Computed values

Ti6IrAu (Pm-3); r2SCAN meta-GGA; states at Fermi level with spin-orbit coupling: 0.74 per eV per atom
ZnAu3 (R2), (310) surface plane; r2SCAN meta-GGA; work function: 5.0 eV
Ti3Ir contact to 3C-SiC(001); r2SCAN with HSE06 band edges (remark: this method failed its lab check); electron barrier: 0.23 eV; hole barrier: 1.99 eV
AgSn2GeTe4 (P2/m); r2SCAN+rVV10; wavelength (dip in reflectance): 580 nm; reflectance (dip in reflectance): 60 %
triclinic In2Co (P-1, No. 2); r2SCAN meta-GGA; log moment slope with log volume: 1.62; hydrostatic bulk modulus: 82.5 GPa
tetragonal InAuNi2 (P4/mmm, No. 123); optPBE-vdW; formation energy: -0.1 eV/atom
orthorhombic Ga2In3Sb5 (Cmc21, No. 36); r2SCAN+rVV10; formation energy: -0.2 eV/atom
orthorhombic Ir2ZnBa4O10 (Cmc21, No. 36); r2SCAN meta-GGA; electron density of states mass: 13 m_e; effective density of conduction states at 300 K: 1.2e+21 per cm³; distance to the next conduction band of its spin: 0.00 eV; hole mass: 16 m_e; hole density of states mass: 9.2 m_e; effective density of valence states at 300 K: 7e+20 per cm³